- Zr3Mo4Se14 [P312]: r2SCAN+rVV10 magnetic moment per formula unit 0.00 μB
- CaY3Mg6 [P21/m]: r²SCAN total magnetic moment per formula unit 0.72 μB
- Mg3Sn2O7 [Cmc2_1]: r²SCAN net moment 0.00 μB/formula unit
- AgMo(PO4)F2 [Cmcm]: r2SCAN+rVV10 total magnetic moment 0.00 μB per formula unit
- NaCrSi2O6 [C2/c]: GGA-PBE magnetic moment per formula unit 0.00 μB
- Rb4Ac3PuS8 [R-3m]: r2SCAN+rVV10 total spin moment 5.00 μB per formula unit
- Mn4SnS8 [R-3m]: r²SCAN net moment 14.05 μB/formula unit
- BiVAs2Cl2 [Pm]: GGA-PBE (remark: another spin order may be lower) total spin moment 1.86 μB per formula unit